Simulation summary

With r²SCAN+D3, we obtain for ordered Hg₀.₅Cd₀.₅Te (#55) a bulk modulus B of 27 GPa, a G of 12 GPa and a Young's modulus of elasticity of 30 GPa.